Calculated properties

Formula	Symmetry	System	Functional	Remark	Calculated band gap [eV]	experiment
MoICl3	Cc	-	HSE	-	0.17	-
TiPN₃	No. 15	-	HSE	-	1.66	-
KNaPb₂Br₆	No. 146	under uniaxial strain of +2.4% in the [11̄00] direction	r²SCAN	-	3.16	-
C₁₄H₁₄I₂N₂OZn	No. 2	-	GW (G0W0@PBEsol)	-	3.87	-
Rb₂LiAlBr₆	No. 164	-	r²SCAN+rVV10	-	3.75	-
RbCrS₂	No. 160	-	HSE	-	2.49	-
Rb₂TiIBr₅	No. 107	-	HSE	-	2.13	-
HfZr₂N	No. 71	under biaxial strain of -0.75% in the (001) plane	r²SCAN	-	0.00	-
chromium(III) fluoride (CrF₃)	No. 167	-	HSE06+D3	D3 may have made this false	5.29	-
Y₂TaNbO₈	No. 3	-	HSE	-	5.14	-
YC	Cmcm	on the lattice of YB	HSE	-	0.00	-
Ce₂N₂Te	No. 139	-	HSE	-	1.44	-
Ba₃H₅I	No. 187	-	HSE	-	3.21	-
NbIn₂	No. 123	-	vdW-DF-C09	-	0.00	-
LiNbAs₂O₇	No. 1	-	HSE	-	4.29	-
Li₂CuCl₃	No. 44	-	HSE	-	4.16	-
Rb₂Li₅B₇O₁₄	No. 40	-	HSE	-	6.14	-
Li4Cu3CrO8	R-3m	-	HSE	-	1.62	-
wurtzite-stannite copper cadmium germanium selenide	-	(010) surface, thickness t = 13.7 Å	HISS	-	1.33	bulk Cu2CdGeSe4 (wurtz-stannite, Pmn21): band gap = 1.2 eV (300 K, direct)
α-copper(I) thiocyanate	-	-	B3LYP	-	3.91	CuSCN (phase not stated): band gap = 3.5 eV
Ba3Au4Sn2	C2/m	-	r²SCAN	-	0.00	-
Sc₂CoGa	-	(110) slab, ~9 Å thick, outermost Ga replaced by Cu	HSE	-	0.00	-
Sr₂CaNbO₆	No. 14	-	HSE	-	0.37	-
CuAu₂TaTe₄	No. 111	-	r²SCAN	-	1.11	-
YTa₃O₉	No. 62	-	LDA	-	2.71	-
Pd₂CrSe₆	No. 12	-	HSE	-	0.00	-
Y₄CuAg₂In	No. 166	keeping the La₄CuAg₂In lattice	SOGGA	-	0.00	-
Mn₅Rh₆Ge	No. 71	-	r²SCAN	-	0.00	-
BiCoTeO6	P-31c	-	r²SCAN	-	1.76	-
Mn₃Ru₂CoAs₃	No. 38	(010) surface, thickness t = 22.0 Å	r²SCAN+rVV10	-	0.00	-
CsKNa₂Te₂	No. 99	under biaxial strain of +2.4% in the (110) plane	HSE	-	2.54	-
La6SbBi5	C2/m	-0.75% uniaxial strain along [100]	vdW-DF	-	0.00	-